Computed values

Task: estimate the the RPA on a reaction (on r²SCAN's orbitals) result for Ti2Si (I4/mcm).
Answer: RPA energy release (−ΔE) for the H₂ uptake reaction 1.51 eV per molecule